Calculated properties

Q: What does r2SCAN meta-GGA give for CrFeNi$_2$ (I-4m2, no. 119)?
A: The site moments (Cr) is -2.72 μB and the site moments (Fe) is 2.93 μB.

Q: What does HSE06+D3(BJ) give for C$_6$H$_5$N$_3$OS (P2$_1$, no. 4) (at p = 6 GPa) (remark: doubtful)?
A: The electron effective mass is 6.28 electron masses.

Q: What does HSE06 hybrid DFT give for RbYBe$_2$F$_8$ (C2/m, no. 12)?
A: The calculated band gap is 8.88 eV.

Task: estimate the HLE16 result for LiNbO3-type magnesium titanate (R3c, no. 161) ((0001) biaxial strain, ε$_∥$ = +2%, ε$_⊥$ = 0) (remark: doubtful).
Answer: hole mass (harmonic mean over directions) 2.950 m_e